Calculated properties

| crystal | symmetry | system | method | remark | result |
|---|---|---|---|---|---|
| ordered ZnTe0.25Se0.75 | I-42m, no. 121 | - | the RPA on the bulk modulus (on r²SCAN's orbitals) | - | bulk modulus in the random-phase approximation 61.3 GPa |
| La3Ni2Sn3 | Cmcm | - | r²SCAN | - | real part of the dielectric function at 633 nm 5.2; imaginary permittivity ε″ at 633 nm 18 |
| CaSn5 | Immm, no. 71 | - | r²SCAN | - | plasma frequency 6.09 eV; vF,rms 9.91 ×10⁵ m/s; ρλ 14.4 ×10⁻¹⁶ Ω m²; minimum plasma energy ħω_p 4.40 eV; max. plasma freq. 7.00 eV; ρ × λ (best axis) 11.3 ×10⁻¹⁶ Ω m² |
| Ga5PAsSb3 | R3m, no. 160 | uniaxial strain ∥ [11-20]: +0.5% | PET-OMat-S (machine-learned potential) | without LO-TO splitting | maximum zone-center phonon frequency (no LO-TO splitting) 328 cm-1 |
| ordered In0.5Ga0.5N | R3m, no. 160 | applied [11-20]–[1-100] shear of +3.6% | GGA-PBEsol | - | ΔE vs. the undeformed cell 4.375 meV atom⁻¹; tangential stress 2.907 GPa |
| Cu2Al2S3Te | C2, no. 5 | +2.25% (100) biaxial strain, out-of-plane dimension fixed | DSH | - | calculated Eg^dir 2.894 eV |
| CaScSb2 | I4/mmm, no. 139 | - | GGA-PBEsol | - | density of states N(E) averaged over approximately EF ± 0.2 eV 0.805 states/eV per atom; G_VRH 22.59 GPa; E_VRH 56.97 GPa; elastic stiffness c11 66.21 GPa; elastic stiffness c12 32.87 GPa; elastic stiffness c13 24.33 GPa |
| NaLiZnTe2 | P3m1, no. 156 | - | r²SCAN | - | bulk modulus B0 28 GPa |
| RaMn2O3 | Immm, no. 71 | - | r²SCAN+U | - | electron effective mass m* 0.35 m_e |
| CsAcSeTe | R3m | -2.4% uniaxial strain along [0001] | HSE | - | volume per atom 42.0 Å^3/atom |
| Li3YAs2 | P-3m1 | - | DFT-LDA | - | volume per atom 16.5 Å^3/atom |
| LaMg2PtAu | I4mm, no. 107 | - | r²SCAN | - | unscreened free-electron (Drude) plasma energy 4.84 eV; minimum unscreened plasma energy over polarizations 4.78 eV; energy of the lowest-lying plasmon 10.58 eV; plasmonic quality factor −ε1/ε2 at 633 nm 0.66; solar-weighted absorptance of an optically thick sample 32 %; daylight transmittance of a 10 nm film 38 % |
| GaBNP | P3m1, no. 156 | P = 4 GPa | GGA-PBEsol | - | lowest optical-branch frequency at the BZ center (negative for an imaginary mode) 153.4 cm-1; κl,avg (300 K) 155.2 W m⁻¹ K⁻¹; lattice thermal conductivity perpendicular to the c axis at room temperature 181.8 W m⁻¹ K⁻¹; c-axis phonon thermal conductivity κph at room temperature 102.0 W m⁻¹ K⁻¹; lattice thermal conductivity (κxx + κyy + κzz)/3 at room temperature with one isotope per element 166.2 W m⁻¹ K⁻¹ |
| CaAl2SiN4 | Pmn21, no. 31 | at a temperature of 300 K | r²SCAN | - | median mean free path of heat-carrying phonons 180 nm; median speed of heat-carrying phonons 5.3 km/s; median lifetime of the phonons responsible for heat conduction 30 ps |
| bismuth scandate | P21/c, no. 14 | - | r²SCAN shifted to the HSE06 gap | - | optical absorption edge at 1 μm⁻¹ (direct transitions only) 4.12 eV; calculated energy difference ΔE (absorption onset minus band gap) 0.27 eV; optical absorption edge at 10 μm⁻¹ (direct transitions only) 4.59 eV; α at 589 nm (direct transitions only) 0.00 per μm; photovoltaic efficiency limit of a 0.5 μm film from direct optical transitions 0.0 % |
| Mn2BN | P63/mmc, no. 194 | - | r²SCAN | - | volume per atom 8.9 Å^3/atom |
| Sr2ScGaS5 | Cmc21, no. 36 | Si dopant on a Ga site (SiGa) | r²SCAN with HSE06 band edges | - | luminescence band width at room temperature for capture of a hole by the defect with charge 0 0.36 eV |
| C-type lanthanum oxide | - | Zr dopant on a La site (ZrLa), Wyckoff site 8a, x = 0, y = 0, z = 0 | r²SCAN with HSE06 band edges | - | luminescence band width at room temperature for capture of a hole by the defect with charge 0 0.55 eV |
| C8H12Cl2N2O2 | P-1, no. 2 | - | r²SCAN+rVV10 | - | distance between the nearest carbon and hydrogen atoms 1.08 Å; distance between the nearest carbon and oxygen atoms 1.23 Å; distance between the nearest carbon and nitrogen atoms 1.35 Å; distance between the nearest carbon and chlorine atoms 1.80 Å |
| Y6PtBi2 | P-62m, no. 189 | - | r²SCAN+rVV10 | - | distance between the nearest yttrium and platinum atoms 2.89 Å; distance between the nearest yttrium and bismuth atoms 3.26 Å |
| ZrWB4 | Immm, no. 71 | - | GGA-PBEsol | - | lowest optical-branch frequency at the BZ center (negative for an imaginary mode) 149.1 cm-1 |
| La2NiRuB2N2 | P-4m2, no. 115 | - | r²SCAN | - | interband contribution to ε2 at 0.5 eV 9.7; interband contribution to ε2 at 0.75 eV 21; interband contribution to ε2 at 1 eV 14; interband contribution to ε2 at 1.25 eV 13; interband contribution to ε2 at 1.5 eV 13; interband contribution to ε2 at 2 eV 16 |
| Au2VSb | I4/mcm, no. 140 | - | r²SCAN+rVV10 | - | highest magnetic moment on any atom 2.14 μ_B; magnetisation μ0M 0.00 T; Fermi-level spin polarization magnitude 0.00 % |
| amorphous SiO2 | - | Cl on O's site, mean over sites, Fermi level at the valence band's top, against Cl2 molecules and O2 molecules | HSE | this method failed its lab check; a learned potential made the glass; HSE06 spreads holes too much in silica | ΔHf of the defect, charge state +1 0.47 eV; ΔHf of the defect, charge state -1 10.22 eV |